According to r2SCAN+rVV10, Sr8Sb5Te [I-4] has a cell volume V of 983.1 Å³ and a number of formula units Z of 2.
At the r²SCAN level, CaPb2Br5Cl [Cm] shows a cell volume V (18 atoms) of 604.4 Å³.
According to HISS, ZnHg4Te5 [R3m] has a cell volume V (hexagonal axes, 30 atoms) of 999.8 Å³.
According to PBE, Ta2O5 [Pmmn] has a cell volume V of 198.4 Å³, a number of formula units Z of 2 and a volume per atom of 14.17 Å³.
At the rev-vdW-DF2 level, L11 PtPd [R-3m] shows a cell volume V (hexagonal axes) of 91.39 Å³ and a number of atoms in the cell of 6.
At the r2SCAN+rVV10 level, C8H14N4O4S2Zn [C2/c] shows a cell volume V of 1406 Å³ and a number of atoms in the cell of 132.
According to rigid-ion Morse (force field), CaZn3O4 [Amm2] has a cell volume V of 220.0 Å³ and a number of formula units Z of 2.
At the r²SCAN level, AgSi [Immm] shows a cell volume V of 142.9 Å³, a number of formula units Z of 4 and a volume per atom of 17.86 Å³.
According to PET-MAD-S 1.6 (machine-learned potential), KMgAsCl6 [P312] has a cell volume V of 253.2 Å³ and a number of formula units Z of 1.
At the rev-vdW-DF2 level, Y3Fe5O12 [Ia-3d] shows a cell volume V (160 atoms) of 1875 Å³.
According to optPBE-vdW, Ga2AlP3 [Cmc21] has a cell volume V (24 atoms) of 504.9 Å³.
According to EAM (force field), TaWCo4 [P-3m1] has a cell volume V (12 atoms) of 155.0 Å³.
At the r²SCAN level, RhPt4Cu2 [R-3m] shows a cell volume V (hexagonal axes, 21 atoms) of 296.9 Å³.
According to PBEsol, AuCuIn2Bi4 [P3m1] has a cell volume V of 213.9 Å³ and a number of atoms in the cell of 8.
According to PBEsol, Al2Si2S3O3 [P1] has a cell volume V (Z = 1) of 143.1 Å³.
According to r²SCAN, W2Al4Si [C2/m] has a cell volume V (14 atoms) of 205.0 Å³.
At the r²SCAN level, ternary skutterudite Ge3Ir2S3 [R-3] shows a cell volume V (hexagonal axes) of 1737 Å³ and a number of atoms in the cell of 96.
According to r²SCAN, SrCuGa2 [Cmcm] has a cell volume V of 334.1 Å³, a number of formula units Z of 4 and a volume per atom of 20.88 Å³.
According to r²SCAN, Ca3MgO [Pm-3m] has a cell volume V of 121.9 Å³, a number of atoms in the cell of 5 and a volume per atom of 24.39 Å³.
At the PBEsol level, Pd3Cd7 [Im-3m] shows a cell volume V (40 atoms) of 815.8 Å³.
At the r²SCAN level, V5Ge [Cmmm] shows a cell volume V of 159.8 Å³, a number of formula units Z of 2 and a volume per atom of 13.32 Å³.
At the r²SCAN level, PdCuSb2 [P-3m1] shows a cell volume V (4 atoms) of 80.16 Å³.
At the r²SCAN level, W5MoN6 [P3m1] shows a cell volume V of 140.2 Å³, a number of atoms in the cell of 12 and a volume per atom of 11.69 Å³.
According to r²SCAN, Sr5Ge3 [I4/mcm] has a cell volume V (Z = 4) of 1052 Å³ and a volume per atom of 32.88 Å³.
According to PBEsol, ZrNi2P2 [I4/mmm] has a cell volume V of 127.0 Å³ and a number of formula units Z of 2.
At the PBEsol level, LaLu3Te4F4 [Imm2] shows a cell volume V of 494.4 Å³ and a number of atoms in the cell of 24.
According to LDA, SrPbSb2O4Cl2 [Amm2] has a cell volume V (20 atoms) of 358.7 Å³.
At the PBE level, L12 PtCu3 shows a cell volume V of 51.83 Å³ and a number of atoms in the cell of 4.
According to r²SCAN, CsBrI6 [R-3m] has a cell volume V (hexagonal axes, Z = 3) of 1193 Å³ and a volume per atom of 49.72 Å³.
According to r²SCAN, Li2VHO2 [P-3m1] has a cell volume V (6 atoms) of 51.84 Å³.
At the PBEsol level, LaY3Lu4O12 [Pm] shows a cell volume V (Z = 1) of 271.2 Å³.
According to r²SCAN, Ni7GaBi2As2 [I4/mmm] has a cell volume V of 378.0 Å³ and a number of formula units Z of 2.